Simulation summary

| Compound | Space group | Method | Remark | Result |
|---|---|---|---|---|
| ZrOS | F-43m | PBE | - | cell volume 192.2 Å³; number of formula units Z 4; volume per atom 16.02 Å³ |
| PdPtS4 | Fdd2 | PBEsol | - | cell volume 826.0 Å³; number of atoms in the cell 48; volume per atom 17.21 Å³ |
| matlockite-type BiOCl | - | revPBE+D3(BJ) | - | cell volume 111.9 Å³; number of atoms in the cell 6 |
| CdTl$_2$SiSe$_4$ | I$\bar{4}$2m, no. 121 | SOGGA11 | doubtful: it relaxed to a cell whose proportions differ from the given one's by over 8% | cell volume 635.2 Å³; number of formula units Z 2; volume per atom 39.70 Å³ |
| SiC | R3m, no. 160 | Tersoff (force field) | doubtful: it relaxed to a cell whose proportions differ from the given one's by over 8% | cell volume (hexagonal axes) 259.7 Å³; number of formula units Z 12; volume per atom 10.82 Å³ |
| Ba$_3$SrO$_4$ (barium strontium oxide) | Cmmm, no. 65 | HSE06 | - | cell volume (16 atoms) 322.3 Å³ |
| SnO$_2$ (tin oxide) | Fd$\bar{3}$m, no. 227 | PBE+D3 | - | cell volume (48 atoms) 752.5 Å³; volume per atom 15.68 Å³ |
| zinc-blende CdSe | F-43m | r2SCAN | - | cell volume (Z = 4) 230.8 Å³ |
| Heusler MgNi$_2$In | Fm$\bar{3}$m, no. 225 | PBEsol | - | cell volume (16 atoms) 226.7 Å³ |
| SmAgTiO$_4$ (samarium silver titanium oxide) | P$\bar{4}$2$_1$m, no. 113 | r2SCAN | - | cell volume 359.8 Å³; number of formula units Z 4 |
| W$_5$Ni intermetallic | Cmmm, no. 65 | PBEsol | - | cell volume 178.9 Å³; number of formula units Z 2 |
| InGaNAs | Pmm2 | r2SCAN | - | cell volume (Z = 3) 223.8 Å³; volume per atom 18.65 Å³ |
| NiSb$_2$O$_4$ | P4$_2$/mbc, no. 135 | r2SCAN+U | - | cell volume (Z = 4) 423.1 Å³ |
| CuZnAlP$_2$ (copper zinc aluminum phosphide) | Pmmm, no. 47 | PBE | - | cell volume (Z = 1) 90.86 Å³; volume per atom 18.17 Å³ |
| Ta$_5$C$_3$N | Cm, no. 8 | r2SCAN | - | cell volume 214.7 Å³; number of formula units Z 2; volume per atom 11.93 Å³ |
| Lu6Se5 | C2/m | HSE06 | - | cell volume 516.3 Å³; number of formula units Z 2 |